First-principles data

When tetragonal GaN (P4/nmm, no. 129) is calculated with r2SCAN+rVV10, the unit cell volume (Z = 2) is 48.16 Å³.
When NiSiC (F-43m) is calculated with PET-OMat-S (machine-learned potential), the cell volume (Z = 4) is 130.0 Å³ and the volume per atom is 10.83 Å³.
We ran PET-OMAD-S+D3(BJ) (machine-learned potential) on hexagonal La₂O₂S and found that its unit cell volume (5 atoms) is 94.71 Å³.
We ran r2SCAN meta-GGA on Sr2Ca4TeSeS4 (C2) and found that its volume of the conventional unit cell is 639.6 Å³, its number of atoms in the cell is 24 and its volume per atom is 26.65 Å³.
When CSi7 (I-42m) is calculated with r2SCAN meta-GGA, the unit-cell volume (Z = 2) is 274.1 Å³.
When Sr2Te3Se (P1) is calculated with r2SCAN meta-GGA, the unit cell volume is 210.7 Å³ and the number of formula units Z is 1.
When orthorhombic IrGe (Pnma, no. 62) is calculated with DFT (PBEsol), the unit cell volume is 123.6 Å³ and the number of atoms in the cell is 8.
When rutile TiO2 (P42/mnm) is calculated with DFT-LDA, the unit cell volume is 60.63 Å³, the number of atoms in the cell is 6 and the volume per atom is 10.11 Å³.
When tetragonal Pd₁₂SiBi₃ (P4/mmm, no. 123) is calculated with r2SCAN meta-GGA, the unit cell volume (Z = 1) is 264.3 Å³.
When orthorhombic DyPdGa₂ (Cmcm, no. 63) is calculated with r2SCAN meta-GGA, the cell volume V is 291.4 Å³, the number of formula units Z is 4 and the volume per atom is 18.21 Å³.
When orthorhombic W₂Pt₂AgAu (Imma, no. 74) is calculated with MACE-MPA-0 (machine-learned potential), the unit cell volume (Z = 4) is 394.3 Å³.
When rhombohedral Ru₂Ir₂CuAl₃ (R3̄m, no. 166) is calculated with r2SCAN meta-GGA, the volume of the unit cell (hexagonal axes, Z = 3) is 316.0 Å³ and the volume per atom is 13.17 Å³.
When B2 AlCo (Pm-3m) is calculated with PET-OMat-S (machine-learned potential), the unit cell volume (Z = 1) is 23.18 Å³.
When Ti2Ru (P-3m1) is calculated with DFT (PBEsol), the cell volume V is 88.42 Å³, the number of atoms in the cell is 6 and the volume per atom is 14.74 Å³.
When triclinic Na₉Sr₃Ni₃MoF₂₄ (P1, no. 1) is calculated with r2SCAN meta-GGA, the unit cell volume is 523.2 Å³, the number of formula units Z is 1 and the volume per atom is 13.08 Å³.
We ran TM on tetragonal InSn₂ (I4/mmm, no. 139) and found that its unit cell volume (Z = 2) is 153.3 Å³.
When monoclinic Pb₂SnSTeSe (C2, no. 5) is calculated with TM, the cell volume V (Z = 2) is 345.8 Å³ and the volume per atom is 28.82 Å³.
We ran WC on tetragonal Cd₄SeSPo₂ (I4̄, no. 82) and found that its unit-cell volume is 506.5 Å³, its number of atoms in the cell is 16 and its volume per atom is 31.65 Å³.
We ran r2SCAN meta-GGA on Sc4ZrN2 (R3m) and found that its unit cell volume (hexagonal axes, Z = 9) is 1058 Å³ and its volume per atom is 16.80 Å³.
We ran r2SCAN meta-GGA on cubic CaAgRhH₆ (F4̄3m, no. 216) and found that its unit cell volume is 344.7 Å³ and its number of atoms in the cell is 36.
When tetragonal La₂Mn₂O₃Se₂ (I4/mmm, no. 139) is calculated with r2SCAN+rVV10, the unit cell volume (Z = 2) is 318.4 Å³ and the volume per atom is 17.69 Å³.
When orthorhombic SrSn₂Se₄ (Fdd2, no. 43) is calculated with optB86b-vdW (remark: it relaxed far from the starting structure), the conventional cell volume (224 atoms) is 6653 Å³.
When PtNiCuAl3 (P3m1) is calculated with MACE-MPA-0 (machine-learned potential), the unit-cell volume (Z = 1) is 79.37 Å³.
When orthorhombic Ba₃AuIn (Fmmm, no. 69) is calculated with r2SCAN meta-GGA, the unit cell volume (Z = 8) is 1531 Å³ and the volume per atom is 38.28 Å³.